We ran r²SCAN on rhombohedral Rb4PmAc3O8 (rubidium promethium actinium oxide) in R-3m, No. 166 and found that its unit cell volume (hexagonal axes, 48 atoms) is 991.7 Å³ and its volume per atom is 20.66 Å³.